Simulation summary

CsSmS2 (R-3m) by DFT (PBEsol) (remark: other calculations of this phase find no net moment) → total spin moment 5.0 μB/formula unit
MnFe2Pt4Ni5 (Pmmm) by DFT (PBEsol) (remark: another spin order may be lower) → total spin moment 14.23 μB/formula unit
ScTaGe (I4/mmm) by DFT (r2SCAN) (remark: the magnetic order is undecided) → total spin moment 0.00 μB/formula unit
MnAu4 (I4/m) by DFT (LDA) → total spin moment 4.04 μB/formula unit
1111-type CaFeAsF by DFT (r2SCAN) → total spin moment 0.00 μB/formula unit
YFeAl (Amm2) by DFT (r2SCAN) → total spin moment 0.00 μB/formula unit
Heusler MnPd2Sn by DFT (PBEsol) → total spin moment 4.10 μB/formula unit
Au3InCl6 (R-3) by HSEsol → total spin moment 0.00 μB/formula unit